Crystal & Method & Remark & Result \\
\hline
vertical PtSe2/MoTeS heterostructure of monolayers & r2SCAN+rVV10 with HSE06 band edges & this method failed a lab check: barrier for holes & band offset VBM(MoTeS) − VBM(PtSe2) -0.337 eV \\
vertical MoSeS/phosphorene heterostructure of monolayers & r2SCAN+rVV10 with HSE06 band edges & this method failed a lab check: barrier for holes & band offset VBM(phosphorene) − VBM(MoSeS) 0.878 eV \\
vertical WTeS/PtS2 heterostructure of monolayers & r2SCAN+rVV10 with HSE06 band edges & this method failed a lab check: barrier for holes & band offset VBM(PtS2) − VBM(WTeS) -0.866 eV \\
vertical CaFI/MoO3 heterostructure of monolayers & r2SCAN+rVV10 with HSE06 band edges & unreliable, as it has next to no gap; this method failed a lab check: barrier for holes & band offset VBM(MoO3) − VBM(CaFI) -2.20 eV \\
vertical PdS2/BiOBr heterostructure of monolayers & r2SCAN+rVV10 with HSE06 band edges & this method failed a lab check: barrier for holes & band offset VBM(BiOBr) − VBM(PdS2) -1.74 eV \\
vertical ZrS3/ZrNCl heterostructure of monolayers & r2SCAN+rVV10 with HSE06 band edges & this method failed a lab check: barrier for holes & band offset VBM(ZrNCl) − VBM(ZrS3) -0.777 eV \\
vertical SbI3/PtSeTe heterostructure of monolayers & r2SCAN+rVV10 with HSE06 band edges & this method failed a lab check: barrier for holes & band offset VBM(PtSeTe) − VBM(SbI3) 1.59 eV \\
MoSSe on HfSeS & r2SCAN+rVV10 with HSE06 band edges & this method failed a lab check: barrier for holes & band offset VBM(HfSeS) − VBM(MoSSe) -0.537 eV \\